First-principles data

AuSiAs (R3m) was studied in r2SCAN, where its energy above hull equals 74 meV/atom, its cohesive energy equals 3.76 eV/atom, its density equals 7.33 g/cm³ and its formation energy with spin-orbit coupling equals -0.090 eV/atom.

Within r2SCAN with spin–orbit coupling, CaBaS2 (R-3m) is found to have a valence split off energy of 0.11 eV, a valence spin splitting of 0.00 meV, a valence spin splitting coefficient α of 0.00 eV Å, a conduction spin splitting of 0.00 meV and a conduction spin splitting coefficient α of 0.00 eV Å.

Within r2SCAN+U, CrCuSbO6 (P42nm) is found to have a vibrational free energy (50 K) of 73 meV/atom, a vibrational free energy (100 K) of 73 meV/atom, a vibrational free energy (200 K) of 66 meV/atom, a vibrational free energy (298 K) of 53 meV/atom, a vibrational free energy (600 K) of -22 meV/atom and a vibrational free energy (1000 K) of -176 meV/atom.

Within r2SCAN, Ba3Sr4Mg (P4/mmm) is found to have a log moment slope with log volume of -0.01 and a hydrostatic bulk modulus of 11.2 GPa.

Cu32Hg15BeO64 (I-4) was studied in r2SCAN+U, where its energy of formation equals -0.55 eV per atom.

Within HSE06, MgTi2VO6 (R3) is found to have a theoretical band gap of 1.51 eV.

Within r2SCAN, AgCu3 (P4/nmm) is found to have a bulk modulus of 140 GPa.

amorphous Co0.77B0.18Ta0.05 alloy was studied in r2SCAN (remark: a learned potential made the glass), where its harmonic heat capacity (100 K) equals 0.207 J/(g K), its harmonic heat capacity (150 K) equals 0.287 J/(g K), its harmonic heat capacity (200 K) equals 0.335 J/(g K), its harmonic heat capacity (250 K) equals 0.365 J/(g K), its harmonic heat capacity (300 K) equals 0.385 J/(g K) and its harmonic heat capacity (400 K) equals 0.407 J/(g K).

Holes in Ba2ZnHfS5 (Cmc21) was studied in r2SCAN with spin–orbit coupling (remark: The undoped crystal's own electrons and holes change the coefficient by 10 μV/K or more up to 10¹⁸ per cm³ at 900 K, and the second set's often at heavier doping and lower temperature too. Those values hang on the gap, and on giving electrons and holes the same relaxation time. r2SCAN usually makes a gap too narrow. HSE06 gives these bands a gap of 1.90 eV), where its highest power factor over relaxation time (300 K) equals 5.6 ×10¹⁰ W/(m K² s) and its highest power factor over relaxation time (900 K) equals 21 ×10¹⁰ W/(m K² s).

Zn3Ba4Si (Pmm2) was studied in r2SCAN, where its states at the Fermi level per eV per atom of its element (Ba 5d) equals 0.89, its states at the Fermi level per eV per atom of its element (Zn 3d) equals 0.007 and its states at the Fermi level per eV per atom of its element (Si 3p) equals 0.40.

Within PET-OMAD-S (machine-learned potential), Bi4Rh4Se3S (R3) (uniaxially strained by -0.8% along [11-20]) is found to have a lowest optical phonon at the zone centre (negative if imaginary) of 73.31 cm⁻¹.

Within r2SCAN+rVV10 with HSE06 band edges, NiSi2(111) (Fm-3m) deposited on WSe2(0001) (P63/mmc) (remark: this method failed a lab check: a barrier's change between two metals on one substrate) is found to have an electron barrier of 0.731 eV and a hole barrier of 0.685 eV.

Within r2SCAN, LaMg8Cu4 (I4/mmm) is found to have a field gradient Vzz (La) of 5.74 ×10²¹ V/m², a field gradient's asymmetry (La) of 0.00, a quadrupole coupling size (La) of 28.6 MHz, a highest NQR line (La) of 6.13 MHz, a field gradient Vzz (Cu) of -2.29 ×10²¹ V/m² and a field gradient's asymmetry (Cu) of 0.54.

Holes in Tl2Hg2PdCl8 (C2/m) was studied in r2SCAN with spin–orbit coupling (remark: The holes are so heavy that they may hop rather than move in bands, which the calculation assumes), where its highest power factor over relaxation time (300 K) equals 5.5 ×10¹⁰ W/(m K² s), its highest power factor over relaxation time (600 K) equals 6.7 ×10¹⁰ W/(m K² s) and its highest power factor over relaxation time (900 K) equals 8.0 ×10¹⁰ W/(m K² s).

Within r2SCAN with spin–orbit coupling, Fe2Co3Ni2 (C2/m) is found to have a magnetic anisotropy constant of 0.98 MJ/m³, a magnetic anisotropy energy of 0.068 meV per magnetic atom, a magnetic anisotropy field of 1.3 T, a magnetic hardness parameter of 0.59, a bound on the energy product of 703 kJ/m³ and a spin magnetisation of 1.88 T.

K3B12H12I (R-3m) was studied in r2SCAN (remark: has imaginary modes; without LO-TO splitting), where its top optical phonon equals 2606 cm⁻¹.

AlIrSr (P4/nmm) was studied in r2SCAN, where its states at the Fermi level equals 0.36 per eV per atom.

Within r2SCAN with HSE06 band edges, antisite tellurium on the vanadium sublattice in V2Te2O9 (P21/c) (Wyckoff position 4e at (-0.0, 0.25, 0.04)) is found to have a zero phonon line (hole capture at charge 0) of 2.28 eV, a relaxation energy (hole capture at charge 0) of 0.67 eV, a mean phonon energy (hole capture at charge 0) of 73 meV and an emission peak if radiative (hole capture at charge 0) of 1.61 eV.

NbTi4CN4 (I4/mmm) was studied in PET-OMAD-S (machine-learned potential), where its bulk modulus equals 262 GPa.

Pt3PdLa4Si4 (P1) (P1 site ordering) was studied in r2SCAN, where its energy of formation equals -1.20 eV per atom.

Within r2SCAN+rVV10 and r2SCAN, AgLaBaS3 (Cmcm) is found to have a strongest infrared line of 167 cm-1, a strongest infrared line's intensity of 752 km/mol, a total infrared intensity of 2172 km/mol and a highest polar longitudinal frequency of 283 cm-1.

PdCu7Zn4 (P-1) was studied in r2SCAN, where its states at the Fermi level equals 0.27 per eV per atom.

Within PBEsol, AgMgCa4 (P4/mmm) is found to have a lowest optical phonon at the zone centre (negative if imaginary) of 58.18 cm⁻¹, a resistivity from phonons at 300 K (in the basal plane) of 13.71 μΩ cm, a resistivity from phonons at 300 K (along c) of 15.31 μΩ cm, an electron-phonon coupling constant λ of 0.226 and an electrons' mean free path at 300 K of 11.27 nm.

Within r2SCAN, SnIrNiMnV4 (Pmmm) is found to have a density of 9.19 g/cm³, an energy above competing phases of 124 meV/atom, a cohesive energy of 4.89 eV/atom and a states at Fermi level of 0.49 per eV per atom.

Within r2SCAN, HfZr2Sb2N2 (R-3m) is found to have a density of 8.12 g/cm³, an energy above competing phases of 174 meV/atom, a cohesive energy of 5.86 eV/atom and a states at Fermi level of 0.27 per eV per atom.

Holes in ZrP2O7 (Pnnm) was studied in r2SCAN with spin–orbit coupling, where its highest power factor over relaxation time (300 K) equals 11 ×10¹⁰ W/(m K² s), its highest power factor over relaxation time (600 K) equals 21 ×10¹⁰ W/(m K² s) and its highest power factor over relaxation time (900 K) equals 27 ×10¹⁰ W/(m K² s).

Within r2SCAN, CoMgCsH6 (P312) is found to have a nearest neighbours (Co–H) of 1.53 Å, a nearest neighbours (Mg–H) of 1.98 Å and a nearest neighbours (Cs–H) of 2.85 Å.

MnAsSe (P21/c) was studied in r2SCAN, where its elastic constant (C11) equals 93.9 GPa, its elastic constant (C12) equals 44.9 GPa, its elastic constant (C13) equals 43.0 GPa, its elastic constant (C22) equals 110 GPa, its elastic constant (C23) equals 61.7 GPa and its elastic constant (C33) equals 117 GPa.

Mn2Ni3Pt2 (C2/m) was studied in r2SCAN, where its elastic constant (C11) equals 291 GPa, its elastic constant (C12) equals 146 GPa, its elastic constant (C13) equals 113 GPa, its elastic constant (C22) equals 234 GPa, its elastic constant (C23) equals 148 GPa and its elastic constant (C33) equals 279 GPa.

ZnSn2Cl6 (P-1) was studied in r2SCAN, where its bulk modulus equals 14 GPa.

Within r2SCAN+rVV10 with HSE06 band edges, antisite silver on the magnesium sublattice in MgAg2SiTe4 (I-42m) is found to have a transition level above valence band (0/-1) of 0.14 eV and a transition level below conduction band (0/-1) of 1.28 eV.

In2LaRbCl6 (R3) (ε_biax = +1.6% in the (10-10) plane) was studied in r2SCAN+rVV10+SOC, where its volume equals 33.1 Å³ per atom.